Simulation summary

formula; symmetry; functional; result; lab value
Ba2YAg5Se6; C2/m; r2SCAN+rVV10; "energy above the convex hull 0.0 meV per atom; E_coh 4.10 eV per atom; crystallographic density Dx 6.46 g/cm^3"; -
NbCo3; Fmmm; DFT-r2SCAN; magnetization M 0.75 μ_B/atom; NbCo3 (C15, Fd-3m): saturation moment per atom = 0.128 μB